[SevenNet-l3i5 (machine-learned potential)] TiW2AlC2 (space group P63/mmc), -1.5% biaxial strain in the (0001) plane: elastic strain energy = 5.336 meV atom⁻¹, direction-averaged in-plane stress σip (positive for tension) = -4.590 GPa
[r2SCAN+rVV10] NaAuTe (space group P63/mmc): electronic density of states at the Fermi level N(EF) = 0.029 per eV per atom
[DFT-LDA] rhombohedral BaGa (space group R-3m) (remark: without LO-TO splitting): highest-frequency Γ mode without LO–TO splitting = 223 cm^-1
[DFT (r2SCAN)] Ni3Sb (space group Cmcm), (010) surface, slab: large: adsorption energy E_ads of F at the r2SCAN level = 0.01 eV
[DFT (r2SCAN)] ZrNi2Si2 (space group I4/mmm) (remark: metallic, and in good metals electrons carry most of the heat): carrier thermal conductivity at 300 K according to the Wiedemann–Franz law = 59 W m⁻¹ K⁻¹, B/G = 2.05, P-wave velocity VP = 6.84 km s⁻¹, shear sound velocity = 3.72 km s⁻¹, average elastic wave velocity vm = 4.15 km s⁻¹, characteristic Debye temperature Θ = 518 K, theoretical minimum κL = 1.4 W m⁻¹ K⁻¹
[HISS+SOC] monoclinic YSc2H3I6 (space group Cm): calculated band gap Eg = 3.19 eV
[r2SCAN+U+rVV10] Al2TiBr8 (space group Pnnm), at 300 K: median mean free path of heat-carrying phonons = 8.5 nm, median vg of heat-carrying phonons = 1.3 km s⁻¹, median τph (heat carriers) = 5.5 ps
[AM05] cubic Cs2NaCdF6 (space group Fm-3m), +3.6% (001) biaxial strain (remark: without LO-TO splitting): highest-frequency Γ mode without LO–TO splitting = 433 cm^-1
[DFT (r2SCAN)] orthorhombic zinc(II) carbonate (space group Pnma), T/K = 600: intragrain lattice thermal conductivity along a for a grain size of 100 nm = 1.7 W m⁻¹ K⁻¹, intragrain lattice thermal conductivity along b for a grain size of 100 nm = 1.8 W m⁻¹ K⁻¹, κL along c in a single 100 nm grain = 1.8 W m⁻¹ K⁻¹
[DFT (r2SCAN)] tetragonal La2FeIr3P4 (space group P-4m2): unsigned on-site spin magnetic moment (Fe, w/ SOC) = 2.68 Bohr magnetons
[MACE-MPA-0 (machine-learned potential)] rhombohedral Cd4ZnO5 (space group R3m): E_form = -1.19 eV per atom
[r2SCAN with spin–orbit coupling] Mg2Ir5B2As (space group P4/mbm) (remark: The undoped crystal's own electrons and holes change the coefficient by 10 μV/K or more up to 10²¹ per cm³ at 300 K, up to 10²¹ at 600 K and up to 10²¹ at 900 K, and the second set's often at heavier doping and lower temperature too. Those values, of which some even have their sign reversed, hang on the overlap, and on giving electrons and holes the same relaxation time. r2SCAN can close a real gap): 300 K thermoelectric power (TEP) without doping = -3 μV K⁻¹, 600 K thermoelectric power (TEP) without doping = -5 μV K⁻¹, 900 K thermoelectric power (TEP) without doping = -6 μV K⁻¹
[DFT (r2SCAN)] monoclinic V9Mn2 (space group C2/m): reflectivity for light of wavelength 450 nm = 56 %, reflectivity for light of wavelength 550 nm = 60 %, reflectivity for light of wavelength 633 nm = 60 %, reflectivity for light of wavelength 650 nm = 60 %
[r2SCAN+U] rhombohedral TlBe2VF8 (space group R-3): formation energy relative to the convex hull = 17 meV atom⁻¹, mass density = 4.35 g/cm^3, formation energy per atom including spin-orbit coupling = -3.138 eV per atom
[DFT (r2SCAN)] orthorhombic FeRu6Al5 (space group Cmmm): shear modulus = 126 GPa, Young's modulus = 317 GPa, Poisson ratio = 0.26, mass density = 8.38 g/cm^3, bulk modulus B = 224 GPa, elastic anisotropy index Aᵁ = 0.16
[r2SCAN+rVV10] monoclinic BaGeS3 (space group P21/c): E_form = -1.35 eV per atom